Formula	Space group	System	Functional	Remark	Result
ScAu6Si2	#123	-	DFT (r2SCAN)	-	permittivity at 633 nm (ε1) -4.4; permittivity at 633 nm (ε2) 16
akimotoite (MgSiO3)	#148	Vac_Mg defect	r2SCAN with HSE06 band edges	-	unpaired electrons (charge -1) 1; unpaired electrons (charge -2) 0.00
Cu2In2SeS3	C2	(20-1) surface, ending in Cu over Se, from the bulk band edges	DFT (r2SCAN)	-	surface electron affinity 4.8 eV
BaSbTe2F	#129	-	r2SCAN+rVV10	-	electrons per atom (filled shells, Te 5s) 1.8; band centre from the valence band top (filled shells, Te 5s) -10.57 eV; electrons per atom (filled shells, Te 5p) 4.6; band centre from the valence band top (filled shells, Te 5p) -1.87 eV; electrons per atom (filled shells, F 2p) 5.7; band centre from the valence band top (filled shells, F 2p) -5.22 eV
Mg2VN2F	P63/mmc	-	DFT (r2SCAN)	-	density 4.14 g/cm³; energy above competing phases 161 meV/atom; cohesive energy 4.73 eV/atom
RhGe on AlGaN2(0001)	-	-	DFT (r2SCAN)	-	interface energy 1.61 J/m²
HfAu4Zn(2 0 -1) surface	#12	terminated by a half-occupied layer of Au2Zn, with Au beneath	DFT (r2SCAN)	-	surface energy 1.4 J/m2
TiAlGa (Ga content 75%)	#123	random substitutional alloy	DFT (r2SCAN)	-	formation energy -0.5 eV/atom
Mg30NiMnO32	#123	-	r2SCAN+U	-	volume 9 Å³/atom
KLiWF6	#15	-	hybrid DFT (HSE06)	-	calculated band gap 2.2 eV
C6H4PbS2	P21/c	-	r2SCAN+rVV10	-	shear modulus 9.3 GPa; Young's modulus 25.3 GPa; Poisson ratio 0.36; density 3.45 g/cm³; hydrostatic bulk modulus 26.8 GPa; universal anisotropy index 3.5
BeGaNS	#156	temperature: 300, grain: 20, mass of: N, mass: 31.0	Boltzmann equation in r2SCAN, with N's mass set to 31	-	mean lattice thermal conductivity in grains of 20 nm at 300 K by the Boltzmann equation in r2SCAN, with one element's mass changed 11.06 W/(m K)
NaPaNpSe4	#74	-	r2SCAN+rVV10	-	sizes of spin moments (with spin-orbit coupling, Pa) 0.92 μB; sizes of spin moments (with spin-orbit coupling, Np) 3.57 μB; net spin moment (with spin-orbit coupling) 4.81 μB per formula unit
CaZnO2	#33	-	hybrid DFT (HSE06)	-	electronic permittivity 3.28; refractive index 1.81; birefringence 0.025; reflectance below the gap 0.083; electronic polarisability 5.83 Å³ per formula unit
Rb2OsBr6	#139	-	r2SCAN+rVV10 shifted to the HSE06 gap	-	calculated onset above band gap 1.20 eV; onset of direct absorption at 10 per μm 2.61 eV; direct absorption at 589 nm 0.54 per μm; efficiency of an ideal solar cell 0.5 μm thick by direct absorption 8.0 %
Au6Ga2Sn	#12	-	DFT (r2SCAN)	-	reflectance (450 nm) 67 %; reflectance (550 nm) 74 %; reflectance (633 nm) 75 %; reflectance (650 nm) 76 %
Hf9InAl2	#123	-	DFT (r2SCAN)	-	quadrupole coupling size (Al) 0.539 MHz; highest NQR line (Al) 0.162 MHz
trigonal MgI2 (0001) on top of rhombohedral RbSmO2 (0001)	-	-	r2SCAN+rVV10 with HSE06 band edges	4f levels left out	valence offset (film less substrate) -3.39 eV; conduction offset (film less substrate) -4.14 eV
LiGaAl3P3S2(0 1 0) surface	#36	-	DFT (r2SCAN)	-	surface ionization energy 5.4 eV
CsLiSiP2	C2/m	-	r2SCAN+rVV10	-	distance to the next valence band 0.46 eV
Cd3BeSeTe3	#25	in the Hg3BeSeTe3 lattice	hybrid DFT (HSE06)	-	mean distance to the nearest neighbour 2.564 Å; mean distance from the Cd site to its 4 nearest neighbours 2.772 Å
NaVN2	#122	-	hybrid DFT (HSE06)	-	calculated least direct gap 2.55 eV; calculated band gap with spin-orbit coupling 2.43 eV
LiAuCl4	#15	-	DFT (r2SCAN)	-	distance to the next valence band 0.01 eV
DyRuB2	#62	-	DFT (r2SCAN)	-	quadrupole coupling size (B) 0.279 MHz; highest NQR line (B) 0.156 MHz
orthorhombic LaGaO3 (100) with a face-centered cubic Pt (110) overlayer, coincidence cell 2	-	-	r2SCAN+rVV10	this method failed a lab check: work of separation	work of separation 1.97 J/m²
Sr3MoO6	C2/m	at 20 GPa	CAM-B3LYP	-	calculated smallest direct gap 7.330 eV; median energy of the optical transitions 13.43 eV
HgZn2Te3	#9	-	HSE06 + SOC	-	undoped Seebeck coefficient with scattering by density of states (600 K) -955 μV/K; undoped Seebeck coefficient with scattering by density of states (900 K) -636 μV/K
Pd5Au5Al2	C2/m	-	DFT (r2SCAN)	-	electrons per atom (filled shells, Pd 4d) 9.4; band centre from the Fermi level (filled shells, Pd 4d) -2.75 eV; electrons per atom (filled shells, Au 5d) 9.7; band centre from the Fermi level (filled shells, Au 5d) -4.58 eV; electrons per atom (filled shells, Al 3p) 2.2; band centre from the Fermi level (filled shells, Al 3p) -4.55 eV
Ti2ZnSn	#123	-	rMS-RPBEl	-	volume 17 Å³/atom
SrZr4(PO4)6	#148	-	DFT (r2SCAN)	-	strongest infrared line 981 cm-1; strongest infrared line's intensity 10276 km/mol; total infrared intensity 41566 km/mol; highest polar longitudinal frequency 1232 cm-1
Mo3Fe3C	#227	-	DFT (r2SCAN)	-	largest atomic moment 2.78 μB; magnetisation 1.01 T; size of the spin polarisation at Fermi level 15 %; lead of parallel spins over the best other order 80 meV per magnetic atom
SrMnSb2	#129	-	DFT (r2SCAN)	-	volume 28 Å³/atom